First-principles data

B2 TaRu in Pm-3m | DFT (r2SCAN) | heat of formation -0.33 eV/atom